1. PdTeCl2 (space group P-1): r2SCAN+rVV10 volume of the conventional unit cell 193.9 Å³, number of atoms in the cell 8
2. Ga5NP4 (space group I-4): MACE-MPA-0+D3(BJ) (machine-learned potential) unit cell volume (20 atoms) 360.6 Å³, volume per atom 18.03 Å³
3. CuNiMnO4 (space group Imma): r2SCAN+U cell volume (Z = 4) 282.2 Å³, volume per atom 10.08 Å³
4. AlLa2Y (space group P4/mmm): optB88-vdW volume of the unit cell 121.3 Å³, number of atoms in the cell 4